Computed values

Mg2NiIr3Ge4 (P-4m2); r²SCAN; hull distance: 109 meV per atom; atomization energy per atom: 4.84 eV/atom; electronic DOS g(EF): 0.41 per eV per atom; bare electronic specific heat coefficient γ: 9.6 mJ/(mol K²); volumetric mass density: 9.88 g/cc; DFT+SOC formation energy: -0.335 eV/atom
Ru3Al2B2 (Cmmm); r²SCAN; phonon entropy Sph(50 K): 7.7 J/(mol K); phonon entropy Sph(100 K): 34.3 J/(mol K); phonon entropy Sph(200 K): 95.9 J/(mol K); phonon entropy Sph(298 K): 147.7 J/(mol K); phonon entropy Sph(600 K): 256.2 J/(mol K); phonon entropy Sph(1000 K): 341.6 J/(mol K)